With DFT (r2SCAN), we obtain for Li₂Mg₂IrAuIn₂ (P4̄m2) a ρλ figure of merit along the worst transport axis of 13.6 ×10⁻¹⁶ Ω m².

With DFT (r2SCAN), we obtain for intermetallic Ba₅Ag₂Au₅ (C2/m) a ρλ figure of merit along the worst transport axis of 49.7 ×10⁻¹⁶ Ω m².

Calculations on Y6Si5 (Ibam) with DFT (r2SCAN) yield a ρλ figure of merit along the worst transport axis of 55.8 ×10⁻¹⁶ Ω m².

Calculations on intermetallic Fe₃Co₅ (Cmmm) with DFT (r2SCAN) yield a ρλ figure of merit along the worst transport axis of 8.15 ×10⁻¹⁶ Ω m² and a charge-current spin polarization Pj of 65 %.

Calculations on the yttrium nickel arsenide Y₂Ni₁₂As₇ (P6̄) with DFT (r2SCAN) yield a ρλ figure of merit along the worst transport axis of 50.0 ×10⁻¹⁶ Ω m².

With DFT (r2SCAN), we obtain for Fe₁₂SiB₅ (Immm) a ρλ figure of merit along the worst transport axis of 17.6 ×10⁻¹⁶ Ω m² and a charge-current spin polarization Pj of 51 %.

Calculations on the lithium actinium osmium oxide Li₂Ac₃OsO₉ (P3̄m1) with DFT (r2SCAN) yield a ρλ figure of merit along the worst transport axis of 156 ×10⁻¹⁶ Ω m² and a charge-current spin polarization Pj of 100 %.

Calculations on the magnesium palladium telluride MgPd₆Te (P4/mmm) with DFT (r2SCAN) yield a ρλ figure of merit along the worst transport axis of 39.3 ×10⁻¹⁶ Ω m².

With DFT (r2SCAN), we obtain for intermetallic Sr₈Ga₂Al (C2/m) a ρλ figure of merit along the worst transport axis of 191 ×10⁻¹⁶ Ω m² and a charge-current spin polarization Pj of 96 %.

With DFT (r2SCAN), we obtain for intermetallic Sc₂TiPd₅ (Pbam) a ρλ figure of merit along the worst transport axis of 21.2 ×10⁻¹⁶ Ω m².

Calculations on ordered NbTe₁.₅S₀.₅ (P3m1) with r2SCAN+rVV10 yield a ρλ figure of merit along the worst transport axis of 461 ×10⁻¹⁶ Ω m² and a charge-current spin polarization Pj of 17 %.

Calculations on Ca3Au8Si3 (C2/m) with DFT (r2SCAN) yield a ρλ figure of merit along the worst transport axis of 26.1 ×10⁻¹⁶ Ω m².

With DFT (r2SCAN), we obtain for intermetallic BaCaLa₂Co (P4/mmm) a ρλ figure of merit along the worst transport axis of 36.0 ×10⁻¹⁶ Ω m².

Calculations on Ti₁₀Ge₃As₃ (P6̄2m) with DFT (r2SCAN) yield a ρλ figure of merit along the worst transport axis of 37.6 ×10⁻¹⁶ Ω m².

Calculations on intermetallic Y₃AuGa₃ (C2/m) with DFT (r2SCAN) yield a ρλ figure of merit along the worst transport axis of 59.2 ×10⁻¹⁶ Ω m².

Calculations on YAu4Ga (P2/m) with DFT (r2SCAN) yield a ρλ figure of merit along the worst transport axis of 17.7 ×10⁻¹⁶ Ω m².

With DFT (r2SCAN), we obtain for intermetallic Au₂SnBi (R3̄m) a ρλ figure of merit along the worst transport axis of 10.4 ×10⁻¹⁶ Ω m².

Calculations on the gold zinc germanide Au₁₂Zn₆Ge (R3̄) with DFT (r2SCAN) yield a ρλ figure of merit along the worst transport axis of 16.2 ×10⁻¹⁶ Ω m².

Calculations on intermetallic ScCuAg (P4/nmm) with DFT (r2SCAN) yield a ρλ figure of merit along the worst transport axis of 28.0 ×10⁻¹⁶ Ω m².

Calculations on the lanthanum ruthenium germanide La₄RuGe (C2/c) with DFT (r2SCAN) yield a ρλ figure of merit along the worst transport axis of 47.0 ×10⁻¹⁶ Ω m² and a charge-current spin polarization Pj of 13 %.

Calculations on V3CrGa2C2 (P3m1) with DFT (r2SCAN) yield a ρλ figure of merit along the worst transport axis of 55.6 ×10⁻¹⁶ Ω m².

With DFT (r2SCAN), we obtain for Sr3Pd3Zn (Cmcm) a ρλ figure of merit along the worst transport axis of 27.9 ×10⁻¹⁶ Ω m².

Calculations on Co4Ni2Pd3 (C2/m) with DFT (r2SCAN) yield a ρλ figure of merit along the worst transport axis of 12.3 ×10⁻¹⁶ Ω m² and a charge-current spin polarization Pj of 62 %.

With DFT (r2SCAN), we obtain for Ba2Pd3Sn (R-3m) a ρλ figure of merit along the worst transport axis of 21.2 ×10⁻¹⁶ Ω m².

With DFT (r2SCAN), we obtain for Hf₂Zr₄C₃Sb₃ (C2/c) a ρλ figure of merit along the worst transport axis of 23.3 ×10⁻¹⁶ Ω m².

Calculations on V2CrIrN (P4/mmm) with DFT (r2SCAN) yield a ρλ figure of merit along the worst transport axis of 20.3 ×10⁻¹⁶ Ω m² and a charge-current spin polarization Pj of 5 %.

Calculations on intermetallic Ta₆CoGa₂ (P6̄2m) with DFT (r2SCAN) yield a ρλ figure of merit along the worst transport axis of 47.0 ×10⁻¹⁶ Ω m².

With DFT (r2SCAN), we obtain for the sodium platinum fluoride NaPtF₆ (R3̄) a ρλ figure of merit along the worst transport axis of 274 ×10⁻¹⁶ Ω m² and a charge-current spin polarization Pj of -100 %.

With DFT (r2SCAN), we obtain for CoAuSe2 (R-3m) a ρλ figure of merit along the worst transport axis of 726 ×10⁻¹⁶ Ω m².

Calculations on ordered Pd₇Ga₀.₅Al₀.₅ (P4/mmm) with DFT (r2SCAN) yield a ρλ figure of merit along the worst transport axis of 10.3 ×10⁻¹⁶ Ω m².

With DFT (r2SCAN), we obtain for the lanthanum palladium phosphide La₂PdP₂ (P6₃/mmc) a ρλ figure of merit along the worst transport axis of 170 ×10⁻¹⁶ Ω m².

With DFT (r2SCAN), we obtain for Ti3Rh2Au3 (P-62m) a ρλ figure of merit along the worst transport axis of 18.1 ×10⁻¹⁶ Ω m².